First-principles data

| formula | symmetry | functional | result |
|---|---|---|---|
| AsPTe3 | P2/m | LDA | unit-cell volume (10 atoms) 256.7 Å³ |
| CaSn2 | R-3m | PBEsol | unit cell volume (hexagonal axes) 274.2 Å³; number of formula units Z 3; volume per atom 30.46 Å³ |
| Be(IO3)2 | C2/c | r2SCAN+rVV10 | volume of the conventional unit cell 528.8 Å³; number of atoms in the cell 36 |
| Rb2Sc2SnSe5 | P21/m | r2SCAN+rVV10 | cell volume 604.2 Å³; number of atoms in the cell 20; volume per atom 30.21 Å³ |
| Al5GaP6 | P31m | PBE | volume of the conventional unit cell 250.6 Å³; number of formula units Z 1; volume per atom 20.89 Å³ |
| AgAlTeSe | I212121 | r2SCAN | unit cell volume (Z = 4) 441.6 Å³; volume per atom 27.60 Å³ |
| K2LiLuP2 | Ibam | r2SCANh | volume of the conventional unit cell (Z = 4) 643.9 Å³; volume per atom 26.83 Å³ |
| La3As2S | P-3m1 | r2SCAN | volume of the unit cell (Z = 1) 170.2 Å³; volume per atom 28.37 Å³ |
| Li2NiSb | F-43m | r2SCAN | unit cell volume 227.5 Å³; number of atoms in the cell 16 |
| LiPN2 | I-42d | r2SCAN+rVV10 | unit cell volume 147.5 Å³; number of atoms in the cell 16; volume per atom 9.220 Å³ |
| Nb10Pb7 | P-31m | HSE06 | unit cell volume 353.9 Å³; number of atoms in the cell 17 |
| Ca8Te3SeH8 | C2/m | SevenNet-0 (machine-learned potential) | unit cell volume (Z = 2) 741.4 Å³; volume per atom 18.53 Å³ |